compound & space group & method & remark & result \\
\hline
glassy 60SnO$_2$·17.6Ga$_2$O$_3$·22.4HfO$_2$ & - & r2SCAN+rVV10 & a learned potential made the glass & density (d) 6.798 g/cm3; Young's modulus of elasticity 134.061 GPa; average cation CN 5.604; average nearest-neighbor bond length 2.033 Å; formation energy -2.197 eV atom⁻¹ \\
Sc$_3$TaO & Pm$\bar{3}$m, no. 221 & DFT (r2SCAN) & - & theoretical density 6.383 g/cm3; average nearest-neighbor distance ⟨d$_{NN}$⟩ 2.393 Å; lattice constant a 4.420 Å; average of the 12 shortest interatomic distances from the Ta site 3.125 Å \\
InAlO$_3$ & R3c, no. 161 & r2SCAN+rVV10 & - & theoretical density 6.25 g/cm3; cohesion energy 5.58 eV atom⁻¹ \\
CeNiRh$_2$B & P4mm, no. 99 & DFT (r2SCAN) & - & theoretical density 9.71 g/cm3; energy above the lowest-energy combination of other phases 34 meV atom⁻¹; cohesion energy 5.80 eV atom⁻¹; total DOS at the Fermi energy 0.62 per eV per atom \\